DFT results

amorphous Ge21Se79
functional: r²SCAN+rVV10
remark: a learned potential made the glass
mass density (ρ): 4.176 g/cm^3
Young's modulus: 13.738 GPa
average number of nearest neighbors per atom: 2.417
mean bond length: 2.375 Å
energy of formation from the elements: -0.104 eV atom⁻¹